First-principles data

1. trigonal TiS2(0001)/cubic Rb2TeCl6(111) junction: r2SCAN+rVV10 work of interfacial separation 0.228 J m-2, shortest film–substrate distance 3.35 Å, interface dipole 0.170 eV
2. CaYCuTeSe2 [Cmcm], Zr replacing Y (Zr_Y): r2SCAN+rVV10 with HSE06 band edges (remark: further charges may be stable) spectral width of the emission at T = 300 K (h⁺ capture, initial q = 0) 0.29 eV
3. ordered PtSe1.5Te0.5 [P1], neutral Pt on the Te site (Pt_Te) (site 2 of 2), 36-atom host supercell, chemical potentials taken from the elemental phases: rVV10 formation enthalpy 0.93 eV
4. Mo4MnGaSe8 [F-43m], -3% (111) biaxial strain: PBEsol total magnetic moment per atom 0.29 Bohr magnetons per atom
5. BiNiPtO6 [P4_2nm]: r2SCAN+U pressure coefficient of the band gap dE_g/dP -1.1 meV/GPa, theoretical band gap volume deformation potential 0.20 eV, theoretical logarithmic volume derivative of the minimum direct bandgap 0.19 eV, logarithmic derivative of the magnetic moment with respect to volume 0.13, K 179 GPa
6. Sr2Cu2HfSe5 [C2/m], (010) surface, 6.0 Å film: rev-vdW-DF2 E_vac − EF 4.30 eV
7. CaNbO3 [R3c], double counting: following, bands: r2scan, kelvin: 600: r2SCAN+DMFT at 600 K spectral weight on magnetic ions normalised to the total at the poorer edge of the DMFT energy gap, assigned 0 if there is no gap or a broad band sets it 0.00 %
8. Zn3O(SO4)2 [P2_1/m], Li in an interstitial position (Li_i): r2SCAN with HSE06 band edges (remark: further charges may be stable) no-phonon line energy for hole trapping by the defect in charge state 0 5.08 eV, relaxation energy for hole capture in charge state 0 2.41 eV, ⟨ħω⟩ (h⁺ capture, initial q = 0) 47 meV, lower bound to the Huang-Rhys S factor for hole capture at a centre in charge state 0 50.9, ΔEb (classical, nonradiative hole capture, q = 0) 0.74 eV, luminescence band maximum for radiative capture of a hole by the defect with charge 0 2.67 eV
9. Bi3GaS6 [Cmc21], (110) surface, ending in S over Bi, S and S, from the bulk band edges: HSE06 CBM depth below vacuum 4.26 eV
10. C18H14N4O6Zn [P-1]: r2SCAN+rVV10 principal EFG component Vzz at the Zn site -6.25 ×10²¹ V/m², ηQ(Zn) 0.45, Zn quadrupolar coupling magnitude 18.4 MHz, highest ν_NQR(Zn) 5.34 MHz
11. Ca3Al2Ge4 [C2/m]: r2SCAN unscreened Drude plasma energy 3.20 eV, lowest principal unscreened plasma frequency 2.34 eV, position of the lowest plasmon resonance 13.93 eV, fraction of incident sunlight absorbed by an opaque specimen 57 %, luminous transmittance T_lum for a 10 nm thin film 31 %, hyperbolic window width 0.00 eV
12. Ge4Sb2Te7 [R-3m]: r2SCAN+rVV10 cell volume per atom 28.7 Å³/atom
13. tetragonal NbAs(101)/orthorhombic PdSe2(001) interface: r2SCAN+rVV10 with HSE06 band edges (remark: this method failed a lab check: a barrier's change between two metals on one substrate) φBp 0.30 eV
14. Cr2GaC [P6_3/mmc], u: 8.0, double counting: fixed, bands: pbesol, kelvin: 600: PBEsol+DMFT at 600 K with U = 8 eV and a fixed double counting spectral weight on magnetic ions normalised to the total at the poorer edge of the DMFT energy gap, assigned 0 if there is no gap or a broad band sets it 0.00 %
15. HgZn3Se4 [Pmn21]: r2SCAN and r2SCAN+rVV10 (remark: signs depend on the cell's orientation) electronic contribution to the electro-optic coefficient r33 -3.40 pm/V, electronic contribution to the electro-optic coefficient r13 1.58 pm/V, electronic contribution to the electro-optic coefficient r51 1.56 pm/V, electronic contribution to the electro-optic coefficient r23 1.44 pm/V, electronic contribution to the electro-optic coefficient r42 1.40 pm/V
16. Ag3VTe4 [P-43m]: r2SCAN cell volume per atom 32.9 Å³/atom
17. Mg2Y3Au2AgIn [Amm2]: PBEsol lowest optical phonon frequency at Γ (imaginary shown as negative) 74.47 cm⁻¹
18. Rh on GaSb(001): r2SCAN with HSE06 band edges (remark: this method failed a lab check: a barrier's change between two contacts on one III–V crystal; this method failed a lab check: a barrier's change between two nitrides or other such compounds on Si or Ge) φBn 0.431 eV, φBp 0.106 eV
19. TiNi5Al2 [I4/mmm]: r2SCAN average Bader volume of Ti 9.1 Å3, average Bader volume of Ni 14.5 Å3, average Bader volume of Al 5.6 Å3
20. Bi2Si3O9 [P6_3/m], H in an interstitial position (H_i), at the chemical potential limit most favorable to the defect: r2SCAN with HSE06 band edges defect formation energy of the +1 charge state for EF at the valence band edge -1.65 eV, defect formation energy of the -1 charge state for EF at the valence band edge 5.45 eV
21. Sc3Ni8Sn [P3m1]: r2SCAN average Bader volume of Sc 10.5 Å3, average Bader volume of Ni 13.8 Å3, average Bader volume of Sn 18.8 Å3
22. PdSe [P4_2/m], at T = 300 K: r2SCAN cubic force at classical thermal amplitudes (% of harmonic) 17, percent of heat-carrying phonon scattering due to four-phonon processes 12, off-diagonal contribution to lattice thermal conductivity in percent 2
23. Sr2Ru2Al2B [I4/mmm]: r2SCAN total magnetic moment per atom 0.00 Bohr magnetons per atom
24. V3RhN [Pm-3m]: r2SCAN Im ε_inter at ħω = 3 eV 20, Im ε_inter at ħω = 5 eV 9.0